| formula | symmetry | functional | result |
|---|---|---|---|
| AlGa2AsSb2 | P3m1 | PET-OMat-S (machine-learned potential) | unit-cell volume (6 atoms) 168.2 Å³ |
| GaCdZnAgTe4 | Pm | HSE12 | cell volume V 252.6 Å³; number of formula units Z 1 |
| W5TiSb2 | P-4m2 | optB86b-vdW | unit cell volume 133.0 Å³; number of formula units Z 1 |
| GaBeCuSe3 | Cc | r²SCAN | volume of the unit cell (Z = 4) 484.3 Å³; volume per atom 20.18 Å³ |
| HfSc5N6 | C2/m | PET-OMAD-S (machine-learned potential) | volume of the conventional unit cell 267.4 Å³; number of formula units Z 2; volume per atom 11.14 Å³ |
| TiV3Co4Si4 | Pm | SevenNet-l3i5 (machine-learned potential) | conventional cell volume (Z = 1) 147.8 Å³; volume per atom 12.32 Å³ |
| PdF4 | I4_1md | r²SCAN | volume of the unit cell (Z = 4) 252.2 Å³ |
| Al2ZnGeN4 | Pmn2_1 | r²SCAN | cell volume (Z = 2) 173.9 Å³ |
| Rb2GeSnIBr5 | Pmmm | PET-OMat-S+D3(BJ) (machine-learned potential) | unit cell volume 373.4 Å³; number of formula units Z 1; volume per atom 37.34 Å³ |
| ordered Hf0.6Zr0.4N | R-3m | rSCAN | unit cell volume (hexagonal axes, 30 atoms) 350.3 Å³; volume per atom 11.68 Å³ |
| AlSc2O | P6_3/mmc | DFT-LDA | volume of the conventional unit cell 119.1 Å³; number of atoms in the cell 8 |
| Bi4CsTe6 | C2/m | r2SCAN+D4 | volume of the unit cell 3300 Å³; number of atoms in the cell 88; volume per atom 37.50 Å³ |